Computed values

LaIr4In2Ge4 (I-42m) by r²SCAN (remark: metallic, and in good metals electrons carry most of the heat) -> B/G 2.48, longitudinal sound velocity 4.59 km s⁻¹, shear-wave speed cs 2.35 km s⁻¹, Debye velocity 2.63 km s⁻¹, TD 293 K, minimum lattice thermal conductivity 0.72 W m-1 K-1
Bi11Sb (Cm) by r2SCAN+rVV10 (remark: metallic, and in good metals electrons carry most of the heat) -> B/G 2.07, longitudinal sound velocity 2.45 km s⁻¹, shear-wave speed cs 1.33 km s⁻¹, Debye velocity 1.48 km s⁻¹, TD 135 K, minimum lattice thermal conductivity 0.26 W m-1 K-1
Ca2AlSn (P21/m) by r²SCAN (remark: metallic, and in good metals electrons carry most of the heat) -> B/G 1.44, longitudinal sound velocity 4.95 km s⁻¹, shear-wave speed cs 2.97 km s⁻¹, Debye velocity 3.29 km s⁻¹, TD 317 K, minimum lattice thermal conductivity 0.64 W m-1 K-1
LaMg9Pd3 (C2/m) by r²SCAN (remark: metallic, and in good metals electrons carry most of the heat) -> B/G 2.38, longitudinal sound velocity 4.69 km s⁻¹, shear-wave speed cs 2.44 km s⁻¹, Debye velocity 2.73 km s⁻¹, TD 297 K, minimum lattice thermal conductivity 0.71 W m-1 K-1
Bi2Te (P-3m1) by r2SCAN+rVV10 -> B/G 1.78, longitudinal sound velocity 2.67 km s⁻¹, shear-wave speed cs 1.51 km s⁻¹, Debye velocity 1.68 km s⁻¹, TD 153 K, minimum lattice thermal conductivity 0.30 W m-1 K-1
La4NiS7 (C2/m) by r²SCAN -> B/G 2.51, longitudinal sound velocity 4.56 km s⁻¹, shear-wave speed cs 2.33 km s⁻¹, Debye velocity 2.61 km s⁻¹, TD 267 K, minimum lattice thermal conductivity 0.61 W m-1 K-1
Sr8Ga2Ge (C2/m) by r²SCAN (remark: metallic, and in good metals electrons carry most of the heat) -> B/G 1.61, longitudinal sound velocity 3.16 km s⁻¹, shear-wave speed cs 1.84 km s⁻¹, Debye velocity 2.04 km s⁻¹, TD 181 K, minimum lattice thermal conductivity 0.34 W m-1 K-1
CoCN2 (P63/mmc) by r²SCAN -> B/G 3.16, longitudinal sound velocity 6.61 km s⁻¹, shear-wave speed cs 3.12 km s⁻¹, Debye velocity 3.51 km s⁻¹, TD 482 K, minimum lattice thermal conductivity 1.5 W m-1 K-1
C6H6CdN4O4 (P-1) by r2SCAN+rVV10 -> B/G 3.09, longitudinal sound velocity 3.45 km s⁻¹, shear-wave speed cs 1.64 km s⁻¹, Debye velocity 1.84 km s⁻¹, TD 251 K, minimum lattice thermal conductivity 0.78 W m-1 K-1
SmCoGe2 (Cmcm) by r²SCAN (remark: metallic, and in good metals electrons carry most of the heat) -> B/G 2.17, longitudinal sound velocity 4.73 km s⁻¹, shear-wave speed cs 2.53 km s⁻¹, Debye velocity 2.82 km s⁻¹, TD 321 K, minimum lattice thermal conductivity 0.79 W m-1 K-1
Ba2Mg16Zn (R3m) by r²SCAN (remark: metallic, and in good metals electrons carry most of the heat) -> B/G 1.50, longitudinal sound velocity 5.04 km s⁻¹, shear-wave speed cs 3.00 km s⁻¹, Debye velocity 3.32 km s⁻¹, TD 333 K, minimum lattice thermal conductivity 0.70 W m-1 K-1
Ba2Pt6CuSi (R-3m) by r²SCAN (remark: metallic, and in good metals electrons carry most of the heat) -> B/G 3.40, longitudinal sound velocity 3.72 km s⁻¹, shear-wave speed cs 1.71 km s⁻¹, Debye velocity 1.93 km s⁻¹, TD 209 K, minimum lattice thermal conductivity 0.53 W m-1 K-1
VMnRuIr (F-43m) by r²SCAN (remark: metallic, and in good metals electrons carry most of the heat) -> B/G 2.16, longitudinal sound velocity 5.73 km s⁻¹, shear-wave speed cs 3.07 km s⁻¹, Debye velocity 3.42 km s⁻¹, TD 426 K, minimum lattice thermal conductivity 1.2 W m-1 K-1
BaScO2F (P4/mmm) by r²SCAN -> B/G 1.60, longitudinal sound velocity 6.62 km s⁻¹, shear-wave speed cs 3.86 km s⁻¹, Debye velocity 4.29 km s⁻¹, TD 524 K, minimum lattice thermal conductivity 1.3 W m-1 K-1
ScRh2Zn (Fm-3m) by r²SCAN (remark: metallic, and in good metals electrons carry most of the heat) -> B/G 2.41, longitudinal sound velocity 5.43 km s⁻¹, shear-wave speed cs 2.81 km s⁻¹, Debye velocity 3.14 km s⁻¹, TD 381 K, minimum lattice thermal conductivity 1.0 W m-1 K-1
Dy5(BO3)2F9 (C2/c) by r²SCAN -> B/G 2.15, longitudinal sound velocity 5.43 km s⁻¹, shear-wave speed cs 2.91 km s⁻¹, Debye velocity 3.25 km s⁻¹, TD 430 K, minimum lattice thermal conductivity 1.2 W m-1 K-1